Simulation summary

## diopside (CaMgSi2O6) (space group C2/c)
rigid-ion Morse (force field) results
conventional cell volume: 451.0 Å³
number of formula units Z: 4

## In3Ca (space group Pm-3m, no. 221)
r²SCAN results
conventional cell volume (Z = 1): 103.2 Å³

## simple cubic antimony
r²SCAN results
conventional cell volume: 29.62 Å³
number of atoms in the cell: 1
volume per atom: 29.62 Å³

## CoSc2 (space group I4/mcm, no. 140)
PBEsol results
conventional cell volume (12 atoms): 214.2 Å³